Computed values

r²SCAN+rVV10 predicts that NaCdSb (Pnma) (temperature: 300 K) has a 50% thermal conductivity accumulation frequency of 28 cm-1 and a 90% thermal conductivity accumulation frequency of 76 cm-1.

r²SCAN+rVV10 gives BeCdSn2As4 (I-42m) (temperature: 600 K) a 50% thermal conductivity accumulation frequency of 35 cm-1 and a 90% thermal conductivity accumulation frequency of 88 cm-1.

DFT (r2SCAN) predicts that zinc gallate spinel (temperature: 600 K) has a 50% thermal conductivity accumulation frequency of 59 cm-1 and a 90% thermal conductivity accumulation frequency of 188 cm-1.

r²SCAN+rVV10 gives ordered InSb0.5As0.5 (P-4m2) (temperature: 300 K) a 50% thermal conductivity accumulation frequency of 31 cm-1 and a 90% thermal conductivity accumulation frequency of 73 cm-1.